Calculated properties

r2SCAN meta-GGA run on ZrIr4Zn2Sn (P4/mmm) finished: calculated SOC-corrected band gap = 0.00 eV
HSE06 hybrid DFT run on Hf(S0.111Se0.889)2 (P-3m1, No. 164), substitutionally disordered alloy finished: calculated SOC-corrected band gap = 1.06 eV, calculated minimum of E_c(k) − E_v(k) over the k-points evaluated = 2.29 eV, calculated bandgap bowing coefficient b = 0.14 eV
r2SCAN meta-GGA run on PaPuZr2N4 (P2/m, No. 10) finished: calculated SOC-corrected band gap = 0.00 eV
r2SCAN meta-GGA run on MgZrIrPt (I-4m2, No. 119) finished: calculated SOC-corrected band gap = 0.00 eV
HSE06 hybrid DFT run on CuIn0.125B0.875Se2 (I-42d), random alloy finished: calculated SOC-corrected band gap = 2.37 eV
r2SCAN+rVV10 run on Sn2SbSe3 (Immm, No. 71) finished: calculated SOC-corrected band gap = 0.00 eV
r2SCAN meta-GGA run on Ba2MgPt2 (Immm, No. 71) finished: calculated SOC-corrected band gap = 0.00 eV
r2SCAN meta-GGA run on Pd6InSb (P4/mmm, No. 123) finished: calculated SOC-corrected band gap = 0.00 eV
r2SCAN meta-GGA run on TaVWMo3 (P21/m, No. 11) finished: calculated SOC-corrected band gap = 0.00 eV
HSE06 hybrid DFT run on Y0.1Sc0.9VO4 (I41/a, No. 88), substitutionally disordered alloy finished: calculated SOC-corrected band gap = 3.99 eV, calculated bandgap bowing coefficient b = 0.30 eV
HSE06 hybrid DFT run on Li4PmTb3Te8 (R-3m, No. 166) (remark: 4f levels left out) finished: calculated SOC-corrected band gap = 1.17 eV
dielectric-dependent hybrid r2SCAN run on gallium(III) oxide (R-3c, No. 167) finished: calculated SOC-corrected band gap = 5.87 eV [experiment: band gap 5.1 eV (α, corundum)]
HSE06 hybrid DFT run on AlSbAs (As fraction 0.109) (F-43m, No. 216), substitutionally disordered alloy finished: calculated SOC-corrected band gap = 1.55 eV, calculated minimum of E_c(k) − E_v(k) over the k-points evaluated = 2.95 eV, calculated bandgap bowing coefficient b = 0.63 eV
r2SCAN meta-GGA run on Ag4Au4Ge (I4/mmm) finished: calculated SOC-corrected band gap = 0.00 eV
HSE06 hybrid DFT run on HfNiSi (P63mc) finished: calculated SOC-corrected band gap = 0.00 eV
r2SCAN's bands with HSE06's correction to the gap (with spin-orbit coupling) run on K2ThS3 (C2/m, No. 12), temperature: 600, carriers: electrons, doping: 19 finished: calculated SOC-corrected band gap = 3.94 eV
r2SCAN meta-GGA run on Ta2Rh2Pt (C2/m, No. 12) finished: calculated SOC-corrected band gap = 0.00 eV
r2SCAN+rVV10 run on SnTe (P63/mmc) finished: calculated SOC-corrected band gap = 0.00 eV [experiment: SnTe (NaCl type, Fm-3m): band gap 0.18 eV (at L)]
r2SCAN meta-GGA run on Zr3Ti2Bi3 (P63/mcm) finished: calculated SOC-corrected band gap = 0.00 eV
r2SCAN+rVV10 run on Ba2AuBi (P4/mmm, No. 123) finished: calculated SOC-corrected band gap = 0.00 eV
r2SCAN meta-GGA run on HfTiAsP (P-3m1) finished: calculated SOC-corrected band gap = 0.00 eV
r2SCANh run on Be19Sn3Ge20P38 (P2, No. 3) finished: calculated SOC-corrected band gap = 1.14 eV, mass per unit volume = 3.65 g/cc, energy relative to competing phases = 62 meV per atom
r2SCAN meta-GGA run on Hf6AuSn2 (P-62m, No. 189) finished: calculated SOC-corrected band gap = 0.00 eV
r2SCAN meta-GGA run on CaAu2Sn (P63/mmc, No. 194) finished: calculated SOC-corrected band gap = 0.00 eV
r2SCAN meta-GGA run on Mn2TiSn (Fm-3m, No. 225) finished: calculated SOC-corrected band gap = 0.00 eV
r2SCAN meta-GGA run on Mn2TaGe (I4/mmm, No. 139) finished: calculated SOC-corrected band gap = 0.00 eV
HSE06 hybrid DFT run on (Y0.25Sc0.75)2Si2O7 (C2/m, No. 12), substitutionally disordered alloy finished: calculated SOC-corrected band gap = 6.41 eV, calculated min. direct gap = 6.62 eV, calculated bandgap bowing coefficient b = 0.74 eV
r2SCAN meta-GGA run on La4IrPt2 (C2/m) finished: calculated SOC-corrected band gap = 0.00 eV
r2SCAN meta-GGA run on Th3Si2 (P4/mbm) finished: calculated SOC-corrected band gap = 0.00 eV
r2SCAN+rVV10 run on Y6PdTe2 (Pnma, No. 62) finished: calculated SOC-corrected band gap = 0.00 eV
r2SCAN meta-GGA run on YbRhCu (Imma) finished: calculated SOC-corrected band gap = 0.00 eV
HSE06 hybrid DFT run on NbNi2Te2Se (P21/m, No. 11) finished: calculated SOC-corrected band gap = 0.00 eV